First-principles data

cubic HfRuCoAl (F-43m) by DFT (PBEsol) → unit-cell volume (16 atoms) 225.6 Å³, volume per atom 14.10 Å³